DFT results

ZnAsSe$_2$S (P$\bar{1}$, no. 2) by HSE06+D3(BJ) -> calculated smallest direct gap 2.134 eV, hole mass (harmonic mean over directions) 0.700 m_e, shear modulus (Hill average) 21.76 GPa, Young's modulus (Hill average) 54.72 GPa, Poisson's ratio (Hill average) 0.257
Mo/ZnTe(001) stack by r²SCAN with HSE06 band edges (remark: this method failed a lab check: a barrier's change between two contacts on one III–V crystal; this method failed a lab check: a barrier's change between two nitrides or other such compounds on Si or Ge) -> electron barrier 1.41 eV, hole barrier 0.545 eV